Simulation summary

tetragonal TiNi2Al (space group P4/mmm, #123) | PET-OMat-S (machine-learned potential) (remark: without LO-TO splitting) | ω_max(Γ): 339 1/cm
tetragonal Mn5In2Al (space group I4/mmm, #139) | DFT-PBEsol (remark: without LO-TO splitting) | ω_max(Γ): 368 1/cm
orthorhombic BaCaSn (space group Pnma, #62) | DFT (r2SCAN) (remark: without LO-TO splitting) | ω_max(Γ): 172 1/cm
YMgInSe3 (space group Cmcm) | r2SCAN+rVV10 (remark: has imaginary modes; without LO-TO splitting) | ω_max(Γ): 353 1/cm